First-principles data

| formula | symmetry | functional | result |
|---|---|---|---|
| MgMn2(BO3)2 | R3, rhombohedral | hybrid DFT (HSE06) | calculated Eg 4.46 eV |
| intermetallic Pt3Ni5 | Cmmm, orthorhombic | PBEsol+DMFT | largest local d moment surviving at long times in the paramagnet 0.348 μ_B; instantaneous d-shell moment (maximum over sites) 1.067 μ_B |